crystal & symmetry & system & theory & remark & result \\
\hline
tetragonal Ni$_3$Pt$_4$Ga & I4/mmm, no. 139 & - & r2SCAN & - & distance between the nearest nickel and platinum atoms 2.61 Å; distance between the nearest platinum and gallium atoms 2.65 Å \\
Si channel with an a-Ta$_{0.7}$Zr$_{0.3}$O$_{2.35}$ dielectric & - & - & r2SCAN & a learned potential made the glass; this method failed its lab check & ρ (insulator) 6.533 g/cm^3; relative permittivity of the insulating film at optical frequencies 4.086 \\
orthorhombic ordered Mg$_{0.25}$Cd$_{0.75}$Te & Pmm2, no. 25 & - & r2SCAN & - & cell parameter a 4.626 Å; cell parameter along the b axis 9.243 Å; c lattice constant 6.524 Å; density 5.190 g/cm^3; ⟨d$_{NN}$⟩ 2.818 Å \\
ScPdCu4 & F-43m & - & r2SCAN & - & Im ε$_{inter}$ at ħω = 0.5 eV 86; Im ε$_{inter}$ at ħω = 0.75 eV 64; Im ε$_{inter}$ at ħω = 1 eV 32; Im ε$_{inter}$ at ħω = 1.25 eV 16; Im ε$_{inter}$ at ħω = 1.5 eV 10; Im ε$_{inter}$ at ħω = 2 eV 17 \\
rhombohedral CaLa$_3$Pt$_8$ & R3m, no. 160 & - & r2SCAN & - & DOS at E$_F$ with SOC 0.55 per eV per atom; cohesive energy with SOC 5.68 eV atom⁻¹ \\
tetragonal Ti$_2$SiO$_5$ & I4$_1$/amd, no. 141 & - & r2SCAN & - & bulk modulus K 186 GPa \\
trigonal Na$_2$PdNiH$_6$ & P$\bar{3}$m1, no. 164 & - & MACE-MPA-0 (machine-learned potential) & - & C$_{44}$ 3.88 GPa; Poisson's ratio (Voigt–Reuss–Hill average) 0.319 \\
cubic Sc$_6$Pd$_7$Al$_{16}$ & Fm$\bar{3}$m, no. 225 & - & r2SCAN & metallic, and in good metals electrons carry most of the heat & bulk/shear modulus ratio 1.79; speed of longitudinal sound waves 6.53 km/s; S-wave velocity V$_S$ 3.69 km/s; mean sound speed 4.11 km/s; Debye temperature T$_D$ 481 K; κ$_{ph}$,min 1.2 W m⁻¹ K⁻¹ \\
RbKCd2As2 & P-3m1 & - & PBEsol & - & bulk modulus K 28 GPa \\
Ga4SiSe4 & I-4 & - & HSEsol, of the electrons alone, at long wavelengths & - & birefringence magnitude 0.030; real part of the refractive index 2.801 \\
CaF2 & Pnma & La on Ca's site, in the growth that favours it most & r2SCAN with HSE06 band edges & further charges may be stable & energy of defect formation with the Fermi level at the gap centre -2.06 eV \\
hexagonal LaIr & P6$_3$/mmc, no. 194 & - & r2SCAN & - & mean atoms-in-molecules (AIM) charge on La 1.41 e; mean atoms-in-molecules (AIM) charge on Ir -1.41 e \\
erbium platinum chloride (Er6PtCl10) & P-1 & - & the study of doping limits (r2SCAN+rVV10, against HSE06's band edges) & - & p-type doping limit relative to the valence band maximum -0.80 eV \\
orthorhombic CaZn$_7$Al$_5$ & Imm2, no. 44 & - & r2SCAN & - & electric field gradient V$_{zz}$ at Ca 1.15 ×10²¹ V/m²; quadrupole asymmetry parameter for calcium 0.65; magnitude of the Ca quadrupole coupling constant 1.14 MHz; highest-frequency Ca NQR line 0.233 MHz \\
rhombohedral Ca$_2$RhCu$_3$ & R$\bar{3}$m, no. 166 & - & r2SCAN & - & ΔH$_f$ -0.26 eV atom⁻¹ \\
NaPb2PuBr8 & P-1 & - & r2SCAN+rVV10 shifted to the HSE06 gap & - & n (λ = 589 nm, E at 37° to b) 1.92; index of refraction at 37° to the a-axis for a wavelength of 589 nm 1.93; refractive index for 589 nm light polarised parallel to the c-axis 1.94 \\